formula, symmetry, method, image contrast of the mask's dense lines [%], reticle-induced offset in best focus between two pitches [nm]
Pt4AgIn5, P3m1, "Meep, on r²SCAN", 95.6, 7.2